Calculated properties

V<sub>4</sub>Ni<sub>5</sub> in I4/mmm, No. 139 by DFT-r2SCAN -> elongation of the equilibrium shape 1, flatness of the equilibrium shape 1.04, mean surface energy of the equilibrium shape 2.385 J/m², formation energy of a 5 nm particle 0.100 eV per atom
orthorhombic bismuth(III) fluoride by DFT-r2SCAN -> bulk over shear modulus 1.76, longitudinal sound speed 3.75 km/s, transverse sound speed 2.13 km/s, mean sound speed 2.37 km/s, Debye temperature 298 K, minimum lattice thermal conductivity 0.80 W/(m K)
amorphous Te<sub>62</sub>As<sub>23</sub>Si<sub>15</sub> by r²SCAN+rVV10 (remark: a learned potential made the glass) -> density 4.971 g/cm³, Young's modulus 18.891 GPa, mean coordination 2.567, mean bond length 2.602 Å, formation energy 0.067 eV/atom
GaCrRuO<sub>6</sub> in P4<sub>2</sub>nm, No. 102 by r²SCAN+U -> gap slope with pressure 7.7 meV/GPa, calculated gap slope with log volume -1.83 eV, calculated least direct gap slope with log volume -2.23 eV, log moment slope with log volume 0.42, hydrostatic bulk modulus 237 GPa
IrPtAl2 in Cmme by DFT-PBEsol -> density of states within about 0.2 eV of the Fermi level 0.451 states/eV per atom, shear modulus (Hill average) 85.13 GPa, Young's modulus (Hill average) 225.3 GPa, Poisson's ratio (Hill average) 0.324, longitudinal speed of sound in a polycrystal 5.021 km/s, transverse speed of sound in a polycrystal 2.564 km/s
YGa2 on CdTe(110) by DFT-r2SCAN -> interface energy 0.33 J/m²
Ga<sub>5</sub>N<sub>4</sub>P in Imm2, No. 44 by DFT-HSE06 -> volume 12.8 Å³/atom
Ba<sub>2</sub>YRhO<sub>6</sub> in Fm-3m, No. 225 by DFT-r2SCAN -> plasma frequency 1.55 eV, rms Fermi velocity 1.94 ×10⁵ m/s, resistivity times mean free path 44.0 ×10⁻¹⁶ Ω m², spin polarisation of current -100 %
PbAlIO<sub>6</sub> in P312, No. 149, 600 K by DFT-r2SCAN -> lattice thermal conductivity within one 100 nm grain (a) 2.9 W/(m K), lattice thermal conductivity within one 100 nm grain (b) 2.9 W/(m K), lattice thermal conductivity within one 100 nm grain (c) 1.3 W/(m K)
Ni<sub>2</sub>AlSi in P6<sub>3</sub>/mmc, No. 194 by DFT-r2SCAN -> field gradient Vzz (Ni) -2.99 ×10²¹ V/m², field gradient's asymmetry (Ni) 0.00, quadrupole coupling size (Ni) 11.7 MHz, highest NQR line (Ni) 5.86 MHz, field gradient Vzz (Al) -0.50 ×10²¹ V/m², field gradient's asymmetry (Al) 0.00
Mg<sub>6</sub>PtIn<sub>2</sub> in P31m, No. 157, Ga atom occupying an In lattice site (Ga<sub>In</sub>), on 1 of 12 sublattice sites by DFT-r2SCAN -> substitution energy 0.05 eV
NiV<sub>2</sub>O<sub>6</sub> (nickel(II) metavanadate) in P4<sub>2</sub>/mnm, No. 136 by r²SCAN+U -> density 4.84 g/cm³, energy above competing phases 95 meV/atom
KLi2CeI6 in R3, rhombohedral by r²SCAN+U -> formation energy -1.56 eV/atom
Mg2ZnO3 in Cmc21, electrons by r²SCAN+SOC -> highest power factor over relaxation time (300 K) 2.4 ×10¹⁰ W/(m K² s), highest power factor over relaxation time (600 K) 6.7 ×10¹⁰ W/(m K² s), highest power factor over relaxation time (900 K) 12 ×10¹⁰ W/(m K² s)
Sc<sub>4</sub>Rh<sub>3</sub>Ga in P4/mmm, No. 123 by DFT-r2SCAN -> resistivity times mean free path along worst axis 21.2 ×10⁻¹⁶ Ω m²
CaMnGe<sub>2</sub>O<sub>7</sub> in C2, No. 5 by r²SCAN+U -> electrons per atom (filled shells, Mn 3d) 4.7, band centre from the valence band top (filled shells, Mn 3d) -3.89 eV, electrons per atom (filled shells, Ge 4s) 0.5, band centre from the valence band top (filled shells, Ge 4s) -7.30 eV, electrons per atom (filled shells, Ge 4p) 0.9, band centre from the valence band top (filled shells, Ge 4p) -4.14 eV